Simulation summary

DFT (r2SCAN) gives a randomly substituted solid solution of LaGa$_{0.5}$Cu$_{0.5}$O$_3$ (space group R$\bar{3}$c) (remark: The cell didn't keep the structure that is given, since the atoms of one kind of site moved 0.19 Å together, so its values are those of a distorted form) an average length of the copper–oxygen bonds in this structure of 1.97 angstrom and an average length of the gallium–oxygen bonds in this structure of 1.97 angstrom.
r²SCAN+U+rVV10 predicts that KNaMoBr$_6$ (space group P$\bar{3}$1c) has a nearest-neighbour Mo–Br distance of 2.56 angstrom, a nearest-neighbour Na–Br distance of 2.92 angstrom and a nearest-neighbour K–Br distance of 3.19 angstrom.
DFT (r2SCAN) gives Mn$_2$CoGe (space group F$\bar{4}$3m) (under biaxial strain of -1% in the (001) plane) a shortest Mn–neighbor distance in the first coordination shell of 2.577 angstrom and a longest Mn–neighbour distance in the first coordination sphere of 2.577 angstrom.
DFT (PBEsol) predicts that LaMg$_2$As$_2$ (space group C2/m) has a cell volume per atom of 23.6 Å^3/atom.
DFT (r2SCAN) predicts that Ti$_2$TaAl$_3$ (space group Cmmm) has a unit cell dimension a of 3.984 angstrom, a cell parameter along the b axis of 11.91 angstrom, a lattice parameter c of 4.087 angstrom, a D$_{calc}$ of 6.127 g cm⁻³ and an average nearest-neighbour interatomic distance of 2.805 angstrom.
HSEsol+SOC predicts that Cd$_3$Zn$_4$O$_7$ (space group R3m) has a calculated minimum direct energy gap of 1.195 eV.
r²SCAN+rVV10 predicts that FeMnCo$_2$Ni$_8$ (space group P$\bar{3}$1m) has a cell volume per atom of 10.8 Å^3/atom.
r²SCAN+rVV10 shifted to the HSE06 gap gives Na4Cd3Se5 (space group Pnma) a calculated blueshift of the absorption onset from the bandgap of 0.04 eV, a photon energy at which the direct absorption coefficient reaches 10 μm⁻¹ of 3.26 eV, an absorption coefficient at 589 nm from direct transitions of 1.4 per μm and an ideal solar conversion efficiency of a 0.5 micron thick PV cell without phonon-assisted absorption of 20.5 %.